{"formula": "Er₂Ni₃Si₅", "sg": "Ibam", "xc": "r2SCAN", "average energy of a set of vacancies [eV]": 1.35}
{"formula": "In₆LaY", "sg": "P4/mmm", "xc": "r2SCAN", "average energy of a set of vacancies [eV]": 0.86}
{"formula": "FeNiSb6", "sg": "C2/m", "xc": "r2SCAN", "average energy of a set of vacancies [eV]": 2.07}
{"formula": "CuPbSc", "sg": "P6₃mc", "xc": "r2SCAN", "average energy of a set of vacancies [eV]": 1.02}